{"formula": "cubic Y₆In₂N", "sg": "Fm3̄m", "xc": "r2SCAN meta-GGA", "density of electronic states at εF [per eV per atom]": 0.81}
{"formula": "orthorhombic CaCo₅As₃", "sg": "Cmcm", "xc": "r2SCAN meta-GGA", "density of electronic states at εF [per eV per atom]": 0.36}
{"formula": "tetragonal Ga₃BP₄", "sg": "P4̄m2", "xc": "DFT (PBEsol)", "volume [Å^3/atom]": 17.7}
{"formula": "orthorhombic K₂HgCl₄·H₂O", "sg": "Pbam", "xc": "r2SCAN shifted to the HSE06 gap", "refractive index extrapolated to infinite wavelength": 1.72, "electronic dielectric constant": 2.97, "optical constant n at 589 nm": 1.76, "static electronic birefringence": 0.062, "Δn at 589 nm": 0.070, "Vd": 30, "experimental value": "refractive index = 1.699 (at 589 nm, greatest principal value)"}
{"formula": "orthorhombic Y₂ZnGa₃", "sg": "Imm2", "xc": "r2SCAN meta-GGA", "NN Zn–Ga separation [Å]": 2.47, "shortest Ga–Ga bond length [Å]": 2.50, "NN Y–Ga separation [Å]": 3.10}
{"formula": "C7H4Cl4FGaO", "sg": "P21/m", "xc": "r2SCAN+rVV10", "NN Ga–Cl separation [Å]": 2.14}
{"formula": "orthorhombic Sc₃GaO", "sg": "Cmcm", "xc": "r2SCAN meta-GGA", "remark": "metallic, and in good metals electrons carry most of the heat", "ratio of bulk to shear moduli (K/G)": 1.41, "longitudinal wave velocity [km s⁻¹]": 6.89, "S-wave velocity VS [km s⁻¹]": 4.16, "average sound velocity [km s⁻¹]": 4.60, "ΘD [K]": 536, "κph,min [W/(m K)]": 1.3}
{"formula": "rhombohedral Hf₂AsSe₂", "sg": "R3̄m", "xc": "r2SCAN+rVV10", "T_vis of a 10 nm film [%]": 63, "energy width ΔE of the hyperbolic window [eV]": 0.51, "absorptive part ε2 of the interband dielectric function averaged from 800 to 2500 nm": 6.5}
{"formula": "hexagonal Sc₃CoAl₃Sn₂", "sg": "P6̄2m", "xc": "r2SCAN meta-GGA", "reflectivity for light of wavelength 450 nm [%]": 49, "reflectivity for light of wavelength 550 nm [%]": 49, "reflectivity for light of wavelength 633 nm [%]": 48, "reflectivity for light of wavelength 650 nm [%]": 48}
{"formula": "tetragonal Rb₂OsBr₆", "sg": "I4/mmm", "xc": "r2SCAN+rVV10", "Os-projected spin moment magnitude from a calculation with spin-orbit coupling [Bohr magnetons]": 1.10}
{"formula": "monoclinic SrBiNbO₅", "sg": "P2₁/c", "xc": "r2SCAN+rVV10", "magnetization M [μB/atom]": 0.00}
{"formula": "In2PoS4", "sg": "I4/m", "xc": "r2SCAN+rVV10", "electron mass m* in the basal (ab) plane [m₀]": 0.37, "electron mass parallel to the c-axis [m₀]": 0.31}